Simulation summary

With PBEsol+SOC, we obtain for MoWO4 (space group P4/mmm) (remark: doubtful: a missing or small moment may come from starting with too little spin, or none) a net spin moment of 0.00 μB per atom.

Calculations on NpOCl4 (space group I4/m) (at 300 kelvin) with r2SCAN+rVV10 yield a median heat-carrier speed in the least thermally conductive direction of 1.2 km s⁻¹ and a κ-weighted median phonon lifetime for transport along the least conductive direction of 5.9 ps.

With LDA, we obtain for C5Si3 (space group Amm2) a formation energy from the elements of 0.76 eV/atom.

Calculations on Rb3SiH7 (space group P4/mbm) with r2SCAN shifted to the HSE06 gap yield a real part of the refractive index at 589 nm with the electric field perpendicular to c of 1.75 and a c-axis refractive index at 589 nm of 1.77.

Calculations on YFeTeO6 (space group P-31c) with r2SCAN+U yield a root mean square atomic displacement (Y, ∥ c, 298 K) of 0.062 Å, a u_rms of Y perpendicular to c at 298 K of 0.072 Å, a root mean square atomic displacement (Fe, ∥ c, 298 K) of 0.083 Å, a u_rms of Fe perpendicular to c at 298 K of 0.061 Å, a root mean square atomic displacement (Te, ∥ c, 298 K) of 0.061 Å and a u_rms of Te perpendicular to c at 298 K of 0.053 Å.

Calculations on conduction electrons in CaLaGaO4 (space group Pnma) with r2SCAN+SOC yield a Seebeck coefficient (1e+18 cm⁻³ doping, 300 K) of -401 μV/K, a Seebeck coefficient (1e+19 cm⁻³ doping, 300 K) of -210 μV/K and a Seebeck coefficient (1e+20 cm⁻³ doping, 300 K) of -66 μV/K.

Calculations on MnAl (space group R-3m) with r2SCAN yield an average volume per atom of 14.1 Å^3/atom.

Calculations on Pb4S3Te (space group C2/c) with PBEsol yield an average volume per atom of 27.5 Å^3/atom.

With optB86b-vdW, we obtain for 3C-SiC an elastic tensor component C33 of 385 GPa, an elastic tensor component C44 of 242 GPa and an elastic tensor component C66 of 242 GPa. Experiment gives SiC (F-43m) a C44 of 256 GPa (β, single crystal, 298 K).

With r2SCAN, we obtain for MgZr6S8 (space group Fm-3m) a crystallographic density Dx of 4.88 g/cm3, an energy above the convex hull of competing phases of 204 meV atom⁻¹, a cohesive energy per atom of 5.58 eV/atom and a Fermi-level density of states of 0.59 per eV per atom.

Calculations on GaAl3N4 (space group R-3m) (ε_[1-100] = +0.75%, uniaxial) with r2SCAN (remark: without LO-TO splitting) yield a highest optical phonon frequency at Γ of 833 cm-1.

With r2SCAN, we obtain for La4MnOS6 (space group P6_3mc) a C11 of 122 GPa, a C12 of 56.9 GPa, a C13 of 45.0 GPa, a C33 of 123 GPa and a C44 of 23.3 GPa.

With r2SCAN+rVV10, we obtain for KHf2Se4 (space group Cmcm) a formation energy from the elements of -1.50 eV/atom.

With r2SCAN, we obtain for ScAgGa2 (space group P4/mmm) a 4p-projected electron count per Ga site in the occupied bands of 2.3 and an occupied Ga 4p band center relative to the Fermi level of -3.03 eV.

Calculations on C49 HfSi2 (space group Cmcm) (at 300 K) with r2SCAN yield a median free path of the heat carriers of 73 nm, a median heat-carrier speed of 3.1 km s⁻¹ and a thermal-conductivity-weighted median phonon lifetime of 23 ps.

With r2SCAN+rVV10, we obtain for InGa2Se4 (space group P-42m) a plasma energy ħω_p of 3.33 eV, a √⟨v_F²⟩ of 5.95 ×10⁵ m/s, a resistivity–mean free path product (ρλ) of 26.7 ×10⁻¹⁶ Ω m², a lowest plasma frequency ωp of 3.32 eV, a largest intraband plasma frequency of 3.34 eV and a resistivity scaling figure of merit ρλ for the best axis of 26.5 ×10⁻¹⁶ Ω m².

Calculations on VTe4 (space group P4/nbm) with r2SCAN+rVV10 yield an electric field gradient (EFG) Vzz at vanadium nuclei of -1.52 ×10²¹ V/m², an electric field gradient asymmetry η at the vanadium nucleus of 0.00, a modulus of the vanadium nuclear quadrupole coupling e²Qq/h of 1.91 MHz, a highest pure quadrupole resonance frequency of vanadium of 0.410 MHz, an electric field gradient (EFG) Vzz at tellurium nuclei of 48.8 ×10²¹ V/m² and an electric field gradient asymmetry η at the tellurium nucleus of 0.90.

Calculations on orthorhombic ZnAs (temperature: 300, bands: hse06, carriers: electrons, doping: 19) with r2SCAN's bands fitted to HSE06's (with spin-orbit coupling) yield a HSE06+SOC band gap of the bands used of 0.90 eV.

With EAM (force field), we obtain for Ti3Mo5 (space group P4/mmm) an average volume per atom of 16.2 Å^3/atom.

Calculations on CaY2Rh9 (space group C2/m) with r2SCAN yield a DOS near EF (about ±0.4 eV) of 0.952 states/eV per atom.

Calculations on Al_i in monoclinic AlNbO4 (under the most favorable growth conditions for the defect) with r2SCAN with HSE06 band edges yield an energy of formation for net charge +3 with the electron chemical potential at the VBM of -7.39 eV, an energy of formation for net charge +2 with the electron chemical potential at the VBM of -3.87 eV, an energy of formation for net charge +1 with the electron chemical potential at the VBM of -0.22 eV, an energy of formation for net charge 0 with the electron chemical potential at the VBM of 3.95 eV and an energy of formation for net charge -1 with the electron chemical potential at the VBM of 9.53 eV.

Calculations on Cl_O in columbite-type ZnV2O6 (Wyckoff 8d, x = 0.08, y = 0.12, z = 0.6, optimal growth conditions for forming this defect) with r2SCAN with HSE06 band edges yield an energy of formation for net charge +1 with the electron chemical potential at the VBM of -0.29 eV and an energy of formation for net charge 0 with the electron chemical potential at the VBM of 2.12 eV.

With PBEsol, we obtain for LaAg2 (space group I4/mmm) (remark: without LO-TO splitting) a highest optical phonon frequency at Γ of 136 cm-1.

With r2SCAN+U, we obtain for CuMg6ZnO8 (space group P4/mmm) a maximum sphere-projected spin moment of 0.70 μB.